Ba2CaP2 (space group #14)
functional: r²SCAN+rVV10
field gradient Vzz (Ca): 1.25 ×10²¹ V/m²
field gradient's asymmetry (Ca): 0.32
quadrupole coupling size (Ca): 1.23 MHz
highest NQR line (Ca): 0.261 MHz

Ac3AgCo2O9 (space group #9)
functional: HSE
calculated band gap: 1.57 eV

CuIn2PSe2 (space group #119)
functional: r²SCAN
lattice constant a: 4.149 Å
lattice constant c: 17.42 Å
density: 5.341 g/cm³
mean distance to the nearest neighbour: 2.489 Å

Rb2CaH4 (space group #139), electron carriers
functional: HSE06 + SOC
Seebeck coefficient at 900 K (doping 1e+18 per cm³): -709 μV/K
Seebeck coefficient at 900 K (doping 1e+19 per cm³): -510 μV/K
Seebeck coefficient at 900 K (doping 1e+20 per cm³): -313 μV/K
Seebeck coefficient at 900 K (doping 1e+21 per cm³): -128 μV/K

Fe5Pt3Ni2 (space group #123)
functional: GGA-PBEsol
largest spin moment on one atom: 2.838 μB

Pt5Al (space group P-62m)
functional: HSE
bulk modulus: 251 GPa

Y3Pt2Si2 (space group Cmcm)
functional: r²SCAN
states at Fermi level with spin-orbit coupling: 0.57 per eV per atom
cohesive energy with spin-orbit coupling: 5.73 eV/atom

K2LiTlSb2 (space group #72)
functional: r²SCAN+rVV10
reflectance (450 nm): 31 %
reflectance (550 nm): 30 %
reflectance (633 nm): 36 %
reflectance (650 nm): 36 %

YbNiSi2 (space group #63)
functional: r²SCAN
nearest neighbours (Ni–Si): 2.24 Å
nearest neighbours (Yb–Si): 3.00 Å

BiSnSbO6 (space group P312), Sb on Sn's site, in the growth that favours it most
functional: r²SCAN with HSE06 band edges
formation energy with Fermi level in mid gap: -0.51 eV

Cu5Zn (space group #12)
functional: r²SCAN
interband ε2 (0.5 eV): 42
interband ε2 (0.75 eV): 11
interband ε2 (1 eV): 5.0
interband ε2 (1.25 eV): 2.8
interband ε2 (1.5 eV): 1.8
interband ε2 (2 eV): 4.3

VAlB (space group #63)
functional: r²SCAN
reflectance (450 nm): 49 %
reflectance (550 nm): 51 %
reflectance (633 nm): 51 %
reflectance (650 nm): 51 %

BaLa2CoS5 (space group I4/mcm)
functional: r²SCAN
isochoric specific heat at 298 K: 0.331 J/(g K)

Li4MnSiO6 (space group #5)
functional: HSE
calculated least direct gap: 4.42 eV

Sc2Co3Ga (space group #194), (10-10) face, thickness t = 12.9 Å
functional: HSE
net magnetic moment: 0.65 μB per atom

Mg3MnS4 (space group #215)
functional: r²SCAN
electrons per atom (filled shells, Mn 3d): 5.3
band centre from the valence band top (filled shells, Mn 3d): -2.07 eV
electrons per atom (filled shells, S 3p): 5.4
band centre from the valence band top (filled shells, S 3p): -2.23 eV